r2SCAN+rVV10 run on MoSTe/ZrSe2 heterobilayer (remark: unreliable, as it has next to no gap) finished: interface binding energy = 16.5 meV/Å², interlayer separation = 3.67 Å
r2SCAN+rVV10 run on HfSeS/PdSe2 heterobilayer finished: interface binding energy = 13.82 meV/Å², interlayer separation = 3.251 Å, dipole-induced potential step at the interface = 0.044 eV
r2SCAN+rVV10 run on CH/arsenene heterobilayer finished: interface binding energy = 12.1 meV/Å², interlayer separation = 2.93 Å, dipole-induced potential step at the interface = -0.114 eV
r2SCAN+rVV10 run on SnSe2 on PdS2 finished: interface binding energy = 14.4 meV/Å², interlayer separation = 3.29 Å, dipole-induced potential step at the interface = 0.0397 eV
r2SCAN+rVV10 run on WSeS/SnS2 heterobilayer finished: interface binding energy = 14.90 meV/Å², interlayer separation = 3.394 Å, dipole-induced potential step at the interface = 0.007 eV
r2SCAN+rVV10 run on PtSeTe/PdSe2 heterobilayer finished: interface binding energy = 15.92 meV/Å², interlayer separation = 3.42 Å, dipole-induced potential step at the interface = -0.128 eV
r2SCAN+rVV10 run on WSe2/HfS3 heterobilayer finished: interface binding energy = 17.7 meV/Å², interlayer separation = 3.46 Å, dipole-induced potential step at the interface = -0.00978 eV
r2SCAN+rVV10 run on GeBi2Te4/SnSe2 heterobilayer finished: interface binding energy = 13.78 meV/Å², interlayer separation = 3.523 Å, dipole-induced potential step at the interface = -0.149 eV